YGe (001)/SiO₂ (100) [I4̄2d] / r2SCAN+rVV10 with HSE06 band edges (remark: this method failed a lab check: a barrier's change between two metals on one substrate) / n-type Schottky barrier height: 2.44 eV / p-type Schottky barrier height: 5.39 eV
BaTiO3 (Amm2), interstitial H / HSE06 (remark: further charges may be stable; By its imaginary polar vibration the perfect crystal would distort at 0 K, and these numbers are for the undistorted form) / zero-phonon line for hole capture in charge state 0: 3.33 eV / Franck-Condon shift dFC for capture of a hole by a center of charge 0: 1.05 eV / average phonon energy ⟨ħω⟩ for hole trapping at a defect of charge 0: 82 meV / lower limit of the Huang-Rhys parameter for hole capture at q = 0: 12.8 / ΔEb (classical, nonradiative hole capture, q = 0): 1.24 eV / PL peak position for radiative hole capture by the 0 charge state: 2.28 eV
Ag1 Au6 Zn2 (C2/m, no. 12) / r2SCAN / ε″ (interband, 3 eV): 7.6 / ε″ (interband, 5 eV): 4.3
Cu1 Pt2 Zn1 (Pmmm, no. 47) / WC / N(E) within ~0.2 eV of EF: 0.357 states/eV per atom / average band velocity magnitude at EF: 7.115 10⁵ m/s / E − E(I4/mmm): 6.91 meV/atom
Ba7 Fe2 K1 Nb3 O24 Ti3 (R3m, no. 160) / r2SCAN+U / largest local moment: 4.04 μB / magnetization: 0.00 T / energy gain of the FM state over the most stable alternative spin configuration: -18 meV per magnetic atom
Bi1 La1 Na2 S4 (P2/m, no. 10), +0.5% uniaxial strain along [100] / HSE06 / computed band gap Eg: 2.6 eV
Pa-3 RuTe2(100) on P-3m1 HfSe2(0001) / r2SCAN+rVV10 with HSE06 band edges / ΔEv (RuTe₂ relative to HfSe₂): -0.0187 eV / ΔEc (RuTe₂ relative to HfSe₂): -0.317 eV
Al1 Pt1 Sn1 (F4̄3m, no. 216) / r2SCAN / λ at the reflectance dip: 540 nm / R at the reflectance dip: 25 %
MoO3 (Cmcm) / r2SCAN+rVV10 (remark: has imaginary modes; without LO-TO splitting) / top zone-centre optical mode: 1059 cm-1; vs experiment: MoO3 (α, orthorhombic, Pnma): highest zone-centre phonon = 995 cm⁻¹ (powder, Raman-active modes only, Raman scattering)
Fe2Co (I4/mmm), (110) surface, 4.0 Å film / r2SCAN / surface energy σ: 2.7 J m-2
ferropseudobrookite (iron dititanate), (001) facet, 10.0 Å film / HISS / computed band gap Eg: 3.2 eV
TlSrYCl6 (P-31c) / r2SCAN+rVV10 shifted to the HSE06 gap / refractive index extrapolated to infinite wavelength: 1.74 / optical dielectric constant: 3.01 / refractive index at 589 nm: 1.77 / Δn (long-wavelength limit): 0.023 / double refraction for 589 nm light: 0.024 / V-number: 33